| compound | symmetry | theory | result |
|---|---|---|---|
| Ga2CuSi2As5 | C2 | r²SCAN | volume of the unit cell (20 atoms) 428.0 Å³; volume per atom 21.40 Å³ |
| SrSi2 | P-3m1 | GGA-PBE | cell volume (Z = 1) 70.80 Å³ |
| BiInO3 | Pna21 | HSE | conventional cell volume (20 atoms) 283.6 Å³; volume per atom 14.18 Å³ |
| Zn2Mg2CdSeTe4 | Cm | r²SCAN | volume of the conventional unit cell 1221 Å³; number of formula units Z 4 |
| Ta2NbPt | P4/mmm | PET-OMat-S (machine-learned potential) | unit cell volume 69.64 Å³; number of formula units Z 1; volume per atom 17.41 Å³ |
| WCuBa2Se6 | I4/m | GGA-PBEsol | conventional cell volume 500.7 Å³; number of atoms in the cell 20 |
| SrPdSi | P63/mmc | HSE | cell volume V 142.6 Å³; number of formula units Z 2 |
| Pb4Se3Te | Imm2 | GGA-PBEsol | unit-cell volume (16 atoms) 585.8 Å³ |
| Al4NiRu3 | Pmmm | r²SCAN | cell volume V (Z = 1) 103.3 Å³ |
| Ca4Se3S | Pm-3m | GGA-PBEsol | conventional cell volume 197.1 Å³; number of atoms in the cell 8 |
| InLaSrO4 | I4mm | r²SCAN | cell volume (14 atoms) 214.0 Å³; volume per atom 15.28 Å³ |
| Ti2CH | P3m1 | r²SCAN | cell volume (Z = 1) 40.92 Å³ |
| AlSc4N5 | Pmn21 | r²SCAN | cell volume 893.6 Å³; number of formula units Z 8 |
| NbSeO4 | P1 | r2SCAN+rVV10 | conventional cell volume 1054 Å³; number of atoms in the cell 72 |
| Ni4MgGd | F-43m | r²SCAN | unit cell volume 337.9 Å³; number of atoms in the cell 24 |
| FeLiGeO4 | C2221 | r2SCAN+U | volume of the conventional unit cell (Z = 4) 364.8 Å³ |